Computed values

1. tetragonal barium iridium germanide BaIrGe (P4/nmm, No. 129), -1.5% (001) biaxial strain: GGA-PBEsol lattice strain perpendicular to the (001) planes 2.875 %
2. Zr3Co2Cu (P4/mmm), +1% biaxial strain in the (001) plane: r²SCAN lattice strain perpendicular to the (001) planes -1.076 %
3. MnPd5As (P4/mmm), -2% biaxial strain in the (001) plane: GGA-PBEsol (remark: not the ground state) lattice strain perpendicular to the (001) planes 2.376 %
4. tetragonal Ni-Cu compound Ni4Cu3 (I4/mmm, No. 139), +1.5% (001) biaxial strain: r²SCAN lattice strain perpendicular to the (001) planes -2.004 %
5. sigma-Ta2Al (P42/mnm, No. 136), +2.4% (001) biaxial strain: r²SCAN lattice strain perpendicular to the (001) planes -1.531 %
6. tetragonal Fe-Pt-Co-Ni compound Fe5PtCoNi3 (P4mm, No. 99), -0.8% (001) biaxial strain: GGA-PBEsol lattice strain perpendicular to the (001) planes 0.959 %